rhombohedral Li2CdSnGe2 (#160)
functional: DFT (PBEsol)
unit cell volume (hexagonal axes, Z = 3): 374.1 Å³
volume per atom: 20.78 Å³